Q: What does r2SCAN+U give for the (10-12) surface of Ba3Fe2WO9 in P63mc (ending in 2 O over Fe and, on the other side, ending in O over Ba)?
A: The mean surface energy is 1.04 J/m² and the mean tensile surface stress averaged over directions is 0.9 N/m.

Q: What does r²SCAN give for intermetallic Ti3TaZn in C2/m?
A: The states at the Fermi level per eV per atom of its element (Ti 3d) is 0.91, the states at the Fermi level per eV per atom of its element (Ta 5d) is 0.78 and the states at the Fermi level per eV per atom of its element (Zn 3d) is 0.015.

Task: estimate the r2SCAN+rVV10 result for Rb3NpSb2Te6 in C2/m.
Answer: band centre from the valence band top (filled shells, Sb 5s) -8.48 eV, electrons per atom (filled shells, Sb 5p) 2.6, electrons per atom (filled shells, Te 5s) 1.8, band centre from the valence band top (filled shells, Te 5s) -10.52 eV, electrons per atom (filled shells, Te 5p) 4.7 and band centre from the valence band top (filled shells, Te 5p) -1.91 eV

Task: estimate the r2SCAN+rVV10 result for (In2O3)0.459(Ga2O3)0.321(ZnO)0.165(Al2O3)0.055 glass (remark: a learned potential made the glass; this method failed its lab check; its conductivities tend to be low).
Answer: Allen-Feldman thermal conductivity (600 K) 0.837 W/(m K)

Q: What does r2SCAN+rVV10 give for intermetallic Mg4Bi3 in I-43d?
A: The absorption of a small sphere in water (400 to 700 nm) is 10 μm²/μm³ and the absorption of a small sphere in water (700 to 1350 nm) is 5.0 μm²/μm³.

Q: What does r2SCAN+rVV10 shifted to the HSE06 gap give for IrTe2Cl in R3m?
A: The refractive index at 589 nm (across c) is 4.93 and the refractive index at 589 nm (along c) is 3.90.

Task: estimate the PBEsol result for intermetallic LaYCo in Immm (uniaxially strained by +0.8% along [100]).
Answer: volume 24.7 Å³/atom

Task: estimate the r2SCAN with HSE06 band edges result for a phosphorus-site vacancy (V_P) in Zn2Si2AsP3 in C2 (2b site (0, 0.74, 0.5)).
Answer: zero phonon line (electron capture at charge +1) 0.99 eV, relaxation energy (electron capture at charge +1) 0.19 eV, mean phonon energy (electron capture at charge +1) 34 meV, classical barrier to nonradiative capture (electron capture at charge +1) 0.84 eV, emission peak if radiative (electron capture at charge +1) 0.80 eV and emission width at 300 K (electron capture at charge +1) 0.25 eV